First-principles data

Task: estimate the DFT (LDA) result for a 2D sheet of ordered GeSe0.5Te0.5 (+0.75% biaxial strain in its plane).
Answer: strain energy per atom 0.989 meV per atom and mean in-plane 2D stress (positive = tensile) 0.521 N/m

Q: What does rev-vdW-DF2 give for Bi2Sb2SeTe5 (Cm, No. 8) (+3% shear strain between [100] and [010])?
A: The strain energy per atom is 2.490 meV per atom and the shearing stress (τ) is 0.811 GPa.